First-principles data

When Hf6CuTeSe [P-6] is calculated with PBEsol, the volume is 19.3 Å³ per atom.